{"formula": "S3Sb2", "sg": "C2/m", "case": "Sn substitutional on Sb (Sn_Sb), most favourable growth environment for this defect, position 4i, (x, y, z) = (0.13, 0, 0.49)", "xc": "r2SCAN+rVV10 with HSE06 band edges", "formation energy in the +1 charge state with the Fermi level at the valence band maximum [eV]": 0.21, "formation energy in the 0 charge state with the Fermi level at the valence band maximum [eV]": 1.00, "formation energy in the -1 charge state with the Fermi level at the valence band maximum [eV]": 1.54}
{"formula": "N3Sr2Ta", "sg": "C2/c", "case": "W substitutional on Ta (W_Ta), in the growth limit that most favours this defect", "xc": "r2SCAN with HSE06 band edges", "formation energy in the +1 charge state with the Fermi level at the valence band maximum [eV]": -1.96, "formation energy in the -1 charge state with the Fermi level at the valence band maximum [eV]": 3.87}